1. Hf2 S1 Se5 Zr1 [P3m1]: rVV10 conventional cell volume 228.2 Å³, number of atoms in the cell 9, volume per atom 25.35 Å³
2. ZnTaF6 [P312]: DFT-r2SCAN conventional cell volume (Z = 1) 102.0 Å³
3. VSe2 [R-3m]: DFT (LDA) (remark: doubtful) conventional cell volume (hexagonal axes) 170.6 Å³, number of atoms in the cell 9
4. Br4 Cs3 Fr1 [Cmmm]: DFT-PBEsol conventional cell volume (16 atoms) 756.3 Å³
5. Co2 O6 Sb1 Tl1 [Cmcm]: DFT-r2SCAN conventional cell volume (40 atoms) 588.8 Å³
6. O6 Pb1 Sr2 Ti1 [P4/mmm]: DFT (LDA) conventional cell volume 129.8 Å³, number of atoms in the cell 10
7. Cd1 S1 Sn1 Te1 [Cm]: DFT-HSE06 conventional cell volume (16 atoms) 505.4 Å³
8. Te3 Tl1 Zr1 [Pmmn]: r2SCAN+rVV10 conventional cell volume 299.1 Å³, number of formula units Z 2, volume per atom 29.91 Å³
9. KTaO3 [R-3]: DFT (LDA) conventional cell volume (hexagonal axes, 30 atoms) 431.6 Å³, volume per atom 14.39 Å³
10. Ni5Zr3Te6 [Cm]: r2SCAN+rVV10 conventional cell volume 622.2 Å³, number of formula units Z 2, volume per atom 22.22 Å³
11. As1 Fe1 Ti1 [P$\bar{6}$2m]: PET-OMat-S (machine-learned potential) conventional cell volume (Z = 3) 122.6 Å³
12. SrZrPI [R3m]: DFT-PBEsol conventional cell volume (hexagonal axes) 315.5 Å³, number of formula units Z 3
13. S4 Se6 Ti2 V3 [P3m1]: rVV10 conventional cell volume 305.3 Å³, number of atoms in the cell 15
14. Li2ScBS4 [I-4]: PET-OMAD-S (machine-learned potential) conventional cell volume 297.3 Å³, number of formula units Z 2
15. TiRu2Al [P4/mmm]: DFT (LDA) conventional cell volume (4 atoms) 53.57 Å³
16. marcasite cobalt disulphide: DFT-r2SCAN conventional cell volume 86.34 Å³, number of atoms in the cell 6
17. Co1 Ir2 Pt1 [P4mm]: DFT-r2SCAN conventional cell volume (Z = 1) 55.04 Å³
18. Y2C2S [C2/m]: r2SCAN+rVV10 conventional cell volume (Z = 2) 167.7 Å³
19. C2 In1 Nb1 [P6$_3$mc]: PET-OMat-S (machine-learned potential) conventional cell volume 125.7 Å³, number of atoms in the cell 8
20. Ir2 N1 W3 [P4$_1$32]: DFT-r2SCAN conventional cell volume 318.5 Å³, number of formula units Z 4, volume per atom 13.27 Å³
21. Al1 Fe6 Ga1 [P4/mmm]: DFT-r2SCAN conventional cell volume 96.60 Å³, number of atoms in the cell 8
22. I1 La1 S4 Ti2 [P4/mmm]: DFT-PBE conventional cell volume 214.7 Å³, number of atoms in the cell 8
23. Ga2 Li1 P1 Se2 [I$\bar{4}$m2]: DFT-PBEsol conventional cell volume (12 atoms) 262.5 Å³, volume per atom 21.88 Å³
24. C54 TiSi2 [Fddd]: TM conventional cell volume 330.0 Å³, number of formula units Z 8
25. Hg4 S3 Te1 [Pmn2$_1$]: r2SCAN+rVV10 conventional cell volume 442.7 Å³, number of formula units Z 2
26. Al1 Be4 Li1 N4 [P2$_1$/m]: DFT-r2SCAN conventional cell volume 142.8 Å³, number of atoms in the cell 20, volume per atom 7.140 Å³
27. Ca1 La2 N1 Sn1 [P4/mmm]: r2SCAN+rVV10 conventional cell volume 127.1 Å³, number of atoms in the cell 5, volume per atom 25.43 Å³
28. CaPb2Nb3O9 [P-3m1]: DFT-PBEsol conventional cell volume 194.7 Å³, number of atoms in the cell 15
29. Fe1 Ge2 La1 [Cmmm]: DFT-r2SCAN conventional cell volume (Z = 4) 324.3 Å³
30. Al2 Hf6 Zn1 [I4/mmm]: DFT-r2SCAN conventional cell volume (18 atoms) 358.7 Å³
31. Cs1 Pd1 Se1 [C2/m]: r2SCAN+rVV10 conventional cell volume 374.3 Å³, number of formula units Z 4
32. CuPt3O6 [Cmmm]: DFT-r2SCAN conventional cell volume (20 atoms) 223.6 Å³